DFT results

* In2Te2Se in I41md: r2SCAN+rVV10 formation energy -0.42 eV/atom
* Y3In2Al in P4/mmm: r2SCAN formation energy -0.54 eV/atom
* Y2AsSe in I41/amd: r2SCAN formation energy -1.98 eV/atom
* TiZr2O3 in P-62m: r2SCAN formation energy -2.85 eV/atom
* AlMn8Sc3 in P1: r2SCAN formation energy -0.12 eV/atom
* ordered Mg0.25Cd0.75Te in R3m: PBEsol formation energy -0.49 eV/atom
* Zn3Pd4La2 in Cmce: r2SCAN formation energy -0.73 eV/atom
* HgCs3Br6 in Cmc21: r2SCAN+rVV10 formation energy -1.37 eV/atom
* SnPtMg in Pnma: r2SCAN formation energy -0.64 eV/atom
* AlMo2Ge3 in C2: r2SCAN formation energy -0.16 eV/atom
* SnNbHfC in P63mc: r2SCAN formation energy -0.65 eV/atom
* MnCs4Sb2Br12 in R-3m: r2SCAN+U+rVV10 formation energy -1.42 eV/atom